DFT-HSE06 run on InGaZnO4 [P2/m], O vacancy, an ordered alloy finished: magnetic moment (q = +2) = 0 Bohr magnetons, magnetic moment (q = 0) = 0 Bohr magnetons
DFT-r2SCAN run on La₂Ru₅Ga₉ [I4/mmm] finished: bulk modulus B_0 = 140 GPa
DFT (LDA) run on MnFeCo₄Ga₂ [P4/mmm] finished: heat of formation = -0.23 eV atom⁻¹
DFT-HSE06 run on ScCoAsH [P4/nmm] finished: computed band gap = 0.00 eV
r2SCAN+rVV10 run on MgZnTe₂ [I4̄2d] (remark: without LO-TO splitting) finished: highest Γ-point phonon frequency = 263 cm^-1
DFT-r2SCAN run on TmRhSn [P-62m], (11-20) surface, ending in 2 Tm over Sn and, on the other side, ending in Tm over 3 Rh finished: average surface energy = 1.49 J/m², mean tensile surface stress averaged over in-plane directions = 0.4 N/m
DFT-r2SCAN run on Ti6NiAs2 [P-62m] finished: electrical resistivity at 300 K = 60.0 μΩ-cm
r2SCAN+rVV10 run on Cm ScAl3N4(010) [wurtzite (11-20)] on Fd-3m Ge(110) finished: work of separation = 1.72 J/m², shortest distance across the interface = 1.91 Å, interface dipole potential step ΔV = -1.67 eV
r2SCAN+U run on CsNiP₃O₉ [R3] finished: E(VB) − E(VB−1) in the spin channel of the valence-band maximum = 0.00 eV
DFT-r2SCAN run on Pd₃Si₀.₇₅P₀.₂₅ [Pnma], random-alloy phase finished: cell volume per atom = 14.6 Å3/atom
PET-OMAD-S (machine-learned potential) run on VWSi₂C₄ [P3m1] finished: bulk modulus B_0 = 219 GPa
r2SCAN+rVV10 run on Na3Ca3GaSb4 [P63mc] finished: Ga 4s orbital occupancy per atom = 1.1, mean energy of the filled gallium 4s states measured from the valence band edge = -7.42 eV, Ga 4p orbital occupancy per atom = 2.3, Sb 5s orbital occupancy per atom = 1.7, mean energy of the filled antimony 5s states measured from the valence band edge = -8.89 eV, Sb 5p orbital occupancy per atom = 4.5